First-principles data

Q: What does CHGNet 0.3.0 (machine-learned potential) give for Al3 In3 N1 P5 in No. 156?
A: The conventional cell volume is 258.4 Å³, the number of atoms in the cell is 12 and the volume per atom is 21.53 Å³.